Simulation summary

Sc2Ni2Rh4P (I4/mmm) was studied in DFT (r2SCAN), where its plasma energy equals 2.87 eV, its rms Fermi velocity ⟨v_F²⟩^(1/2) equals 2.63 ×10⁵ m/s, its interconnect figure of merit ρλ equals 17.5 ×10⁻¹⁶ Ω m², its minimum plasma frequency equals 2.45 eV, its largest intraband plasma frequency equals 3.06 eV and its resistivity–mean free path product along the best axis equals 15.9 ×10⁻¹⁶ Ω m². Within r2SCAN+rVV10, monoclinic Pd<sub>2</sub>RhTe<sub>6</sub> (No. 12) is found to have a plasma energy of 3.09 eV, an rms Fermi velocity ⟨v_F²⟩^(1/2) of 4.70 ×10⁵ m/s, an interconnect figure of merit ρλ of 25.9 ×10⁻¹⁶ Ω m², a minimum plasma frequency of 2.77 eV, a largest intraband plasma frequency of 3.31 eV and a resistivity–mean free path product along the best axis of 22.4 ×10⁻¹⁶ Ω m². Within DFT (r2SCAN), tetragonal Al<sub>3</sub>Au<sub>4</sub>Ca<sub>2</sub>Mg (No. 115) is found to have a plasma energy of 5.16 eV, an rms Fermi velocity ⟨v_F²⟩^(1/2) of 6.53 ×10⁵ m/s, an interconnect figure of merit ρλ of 12.7 ×10⁻¹⁶ Ω m², a minimum plasma frequency of 4.15 eV, a largest intraband plasma frequency of 5.59 eV and a resistivity–mean free path product along the best axis of 10.8 ×10⁻¹⁶ Ω m². Within r2SCAN+rVV10, USb (R-3m) is found to have a plasma energy of 2.21 eV, an rms Fermi velocity ⟨v_F²⟩^(1/2) of 4.52 ×10⁵ m/s, an interconnect figure of merit ρλ of 48.5 ×10⁻¹⁶ Ω m², a minimum plasma frequency of 1.97 eV, a largest intraband plasma frequency of 2.32 eV and a resistivity–mean free path product along the best axis of 44.3 ×10⁻¹⁶ Ω m². Within DFT (r2SCAN), SrAu4In5 (C2/m) is found to have a plasma energy of 4.46 eV, an rms Fermi velocity ⟨v_F²⟩^(1/2) of 8.17 ×10⁵ m/s, an interconnect figure of merit ρλ of 21.4 ×10⁻¹⁶ Ω m², a minimum plasma frequency of 3.18 eV, a largest intraband plasma frequency of 5.12 eV and a resistivity–mean free path product along the best axis of 16.1 ×10⁻¹⁶ Ω m². monoclinic Al<sub>3</sub>Mo (No. 12) was studied in DFT (r2SCAN), where its plasma energy equals 0.43 eV, its rms Fermi velocity ⟨v_F²⟩^(1/2) equals 2.25 ×10⁵ m/s, its interconnect figure of merit ρλ equals 694 ×10⁻¹⁶ Ω m², its minimum plasma frequency equals 0.30 eV, its largest intraband plasma frequency equals 0.51 eV and its resistivity–mean free path product along the best axis equals 564 ×10⁻¹⁶ Ω m². monoclinic Pd<sub>8</sub>SbTi<sub>2</sub> (No. 12) was studied in DFT (r2SCAN), where its plasma energy equals 3.07 eV, its rms Fermi velocity ⟨v_F²⟩^(1/2) equals 3.15 ×10⁵ m/s, its interconnect figure of merit ρλ equals 18.1 ×10⁻¹⁶ Ω m², its minimum plasma frequency equals 2.40 eV, its largest intraband plasma frequency equals 3.69 eV and its resistivity–mean free path product along the best axis equals 13.5 ×10⁻¹⁶ Ω m². Within DFT (r2SCAN), hexagonal MgThZn<sub>4</sub> (No. 191) is found to have a plasma energy of 4.23 eV, an rms Fermi velocity ⟨v_F²⟩^(1/2) of 5.67 ×10⁵ m/s, an interconnect figure of merit ρλ of 16.7 ×10⁻¹⁶ Ω m², a minimum plasma frequency of 4.16 eV, a largest intraband plasma frequency of 4.38 eV and a resistivity–mean free path product along the best axis of 15.1 ×10⁻¹⁶ Ω m². Within DFT (r2SCAN), PrP2 (P21/c) is found to have a plasma energy of 0.61 eV, an rms Fermi velocity ⟨v_F²⟩^(1/2) of 2.88 ×10⁵ m/s, an interconnect figure of merit ρλ of 401 ×10⁻¹⁶ Ω m², a minimum plasma frequency of 0.34 eV, a largest intraband plasma frequency of 0.72 eV and a resistivity–mean free path product along the best axis of 293 ×10⁻¹⁶ Ω m². orthorhombic In<sub>3</sub>Ni<sub>5</sub> (No. 65) was studied in DFT (r2SCAN), where its plasma energy equals 3.82 eV, its rms Fermi velocity ⟨v_F²⟩^(1/2) equals 3.53 ×10⁵ m/s, its interconnect figure of merit ρλ equals 13.4 ×10⁻¹⁶ Ω m², its minimum plasma frequency equals 3.71 eV, its largest intraband plasma frequency equals 4.01 eV and its resistivity–mean free path product along the best axis equals 11.4 ×10⁻¹⁶ Ω m². monoclinic FeIr (No. 12) was studied in DFT (r2SCAN), where its plasma energy equals 3.69 eV, its rms Fermi velocity ⟨v_F²⟩^(1/2) equals 3.02 ×10⁵ m/s, its interconnect figure of merit ρλ equals 11.8 ×10⁻¹⁶ Ω m², its minimum plasma frequency equals 2.38 eV, its largest intraband plasma frequency equals 5.21 eV and its resistivity–mean free path product along the best axis equals 6.07 ×10⁻¹⁶ Ω m². monoclinic Ge<sub>3</sub>I<sub>5</sub>La<sub>6</sub> (No. 12) was studied in r2SCAN+rVV10, where its plasma energy equals 1.75 eV, its rms Fermi velocity ⟨v_F²⟩^(1/2) equals 4.27 ×10⁵ m/s, its interconnect figure of merit ρλ equals 71.3 ×10⁻¹⁶ Ω m², its minimum plasma frequency equals 0.69 eV, its largest intraband plasma frequency equals 2.20 eV and its resistivity–mean free path product along the best axis equals 44.3 ×10⁻¹⁶ Ω m². Within DFT (r2SCAN), cubic Cu<sub>4</sub>GeMg (No. 216) is found to have a plasma energy of 3.80 eV, an rms Fermi velocity ⟨v_F²⟩^(1/2) of 7.61 ×10⁵ m/s and an interconnect figure of merit ρλ of 26.8 ×10⁻¹⁶ Ω m². tetragonal B<sub>2</sub>Ru<sub>5</sub>SiZr<sub>2</sub> (No. 127) was studied in DFT (r2SCAN), where its plasma energy equals 3.39 eV, its rms Fermi velocity ⟨v_F²⟩^(1/2) equals 4.15 ×10⁵ m/s, its interconnect figure of merit ρλ equals 19.7 ×10⁻¹⁶ Ω m², its minimum plasma frequency equals 2.29 eV, its largest intraband plasma frequency equals 4.90 eV and its resistivity–mean free path product along the best axis equals 10.7 ×10⁻¹⁶ Ω m². monoclinic Ga<sub>4</sub>In<sub>2</sub>Mg<sub>3</sub> (No. 15) was studied in DFT (r2SCAN), where its plasma energy equals 5.83 eV, its rms Fermi velocity ⟨v_F²⟩^(1/2) equals 8.59 ×10⁵ m/s, its interconnect figure of merit ρλ equals 13.6 ×10⁻¹⁶ Ω m², its minimum plasma frequency equals 5.26 eV, its largest intraband plasma frequency equals 6.21 eV and its resistivity–mean free path product along the best axis equals 12.2 ×10⁻¹⁶ Ω m². orthorhombic CaGaPtSn (No. 36) was studied in DFT (r2SCAN), where its plasma energy equals 4.38 eV, its rms Fermi velocity ⟨v_F²⟩^(1/2) equals 7.51 ×10⁵ m/s, its interconnect figure of merit ρλ equals 20.2 ×10⁻¹⁶ Ω m², its minimum plasma frequency equals 3.91 eV, its largest intraband plasma frequency equals 5.17 eV and its resistivity–mean free path product along the best axis equals 14.6 ×10⁻¹⁶ Ω m². tetragonal As<sub>2</sub>SrV<sub>2</sub> (No. 139) was studied in DFT (r2SCAN), where its plasma energy equals 2.92 eV, its rms Fermi velocity ⟨v_F²⟩^(1/2) equals 4.08 ×10⁵ m/s, its interconnect figure of merit ρλ equals 24.2 ×10⁻¹⁶ Ω m², its minimum plasma frequency equals 1.96 eV, its largest intraband plasma frequency equals 3.30 eV and its resistivity–mean free path product along the best axis equals 19.3 ×10⁻¹⁶ Ω m². tetragonal La<sub>2</sub>Ni<sub>3</sub>RhSn<sub>4</sub> (No. 115) was studied in DFT (r2SCAN), where its plasma energy equals 3.93 eV, its rms Fermi velocity ⟨v_F²⟩^(1/2) equals 4.71 ×10⁵ m/s, its interconnect figure of merit ρλ equals 15.7 ×10⁻¹⁶ Ω m², its minimum plasma frequency equals 3.22 eV, its largest intraband plasma frequency equals 4.24 eV and its resistivity–mean free path product along the best axis equals 13.4 ×10⁻¹⁶ Ω m². Within r2SCAN+rVV10, orthorhombic GeSe<sub>5</sub>Sr<sub>2</sub>Te (No. 36) is found to have a plasma energy of 2.97 eV, an rms Fermi velocity ⟨v_F²⟩^(1/2) of 9.36 ×10⁵ m/s, an interconnect figure of merit ρλ of 52.5 ×10⁻¹⁶ Ω m², a minimum plasma frequency of 0.37 eV, a largest intraband plasma frequency of 5.11 eV and a resistivity–mean free path product along the best axis of 17.8 ×10⁻¹⁶ Ω m². Sn3SbAs2 (Fmm2) was studied in r2SCAN+rVV10, where its plasma energy equals 6.48 eV, its rms Fermi velocity ⟨v_F²⟩^(1/2) equals 12.3 ×10⁵ m/s, its interconnect figure of merit ρλ equals 15.1 ×10⁻¹⁶ Ω m², its minimum plasma frequency equals 2.86 eV, its largest intraband plasma frequency equals 7.98 eV and its resistivity–mean free path product along the best axis equals 10.0 ×10⁻¹⁶ Ω m². Cu8In3Sn (R3m) was studied in DFT (r2SCAN), where its plasma energy equals 5.59 eV, its rms Fermi velocity ⟨v_F²⟩^(1/2) equals 9.59 ×10⁵ m/s and its interconnect figure of merit ρλ equals 16.2 ×10⁻¹⁶ Ω m². NiCu2Au4 (I4/mmm) was studied in DFT (r2SCAN), where its plasma energy equals 5.56 eV, its rms Fermi velocity ⟨v_F²⟩^(1/2) equals 6.94 ×10⁵ m/s, its interconnect figure of merit ρλ equals 11.9 ×10⁻¹⁶ Ω m², its minimum plasma frequency equals 5.43 eV, its largest intraband plasma frequency equals 5.63 eV and its resistivity–mean free path product along the best axis equals 11.7 ×10⁻¹⁶ Ω m². monoclinic NiSe<sub>2</sub>Zr (No. 10) was studied in DFT (r2SCAN), where its plasma energy equals 1.31 eV, its rms Fermi velocity ⟨v_F²⟩^(1/2) equals 3.38 ×10⁵ m/s, its interconnect figure of merit ρλ equals 103 ×10⁻¹⁶ Ω m², its minimum plasma frequency equals 1.14 eV, its largest intraband plasma frequency equals 1.47 eV and its resistivity–mean free path product along the best axis equals 86.8 ×10⁻¹⁶ Ω m². Within DFT (r2SCAN), hexagonal Ir<sub>3</sub>Ru<sub>3</sub>V<sub>2</sub> (No. 187) is found to have a plasma energy of 3.96 eV, an rms Fermi velocity ⟨v_F²⟩^(1/2) of 2.93 ×10⁵ m/s, an interconnect figure of merit ρλ of 10.6 ×10⁻¹⁶ Ω m², a minimum plasma frequency of 3.66 eV, a largest intraband plasma frequency of 4.50 eV and a resistivity–mean free path product along the best axis of 8.44 ×10⁻¹⁶ Ω m².